At the HSE06 hybrid DFT level, K2Li2PtO4 (C2/m) (+1% uniaxial strain along [001], other dimensions held) (remark: without LO-TO splitting) shows a top zone-centre optical mode of 709 1/cm.

According to r2SCAN meta-GGA, BaS4O13 (C2/c) (remark: without LO-TO splitting) has a top zone-centre optical mode of 1408 1/cm.

At the PET-OMat-S (machine-learned potential) level, Na5LiSbAs (R3m) (remark: without LO-TO splitting) shows a top zone-centre optical mode of 490 1/cm.

At the r2SCAN meta-GGA level, MgZn3O4 (Pm) (remark: without LO-TO splitting) shows a top zone-centre optical mode of 556 1/cm.

At the r2SCAN+rVV10 level, BaZnTiSe4 (P4/nbm) (remark: without LO-TO splitting) shows a top zone-centre optical mode of 354 1/cm.

According to r2SCAN+rVV10, SrYAuSe3 (P21/m) (remark: has imaginary modes; without LO-TO splitting) has a top zone-centre optical mode of 206 1/cm.

According to r2SCAN meta-GGA, CsRbMg3SiAs4 (P2) (remark: without LO-TO splitting) has a top zone-centre optical mode of 379 1/cm.

According to HSE06 hybrid DFT, Pd2PtAl (P4/mmm) (remark: without LO-TO splitting) has a top zone-centre optical mode of 336 1/cm.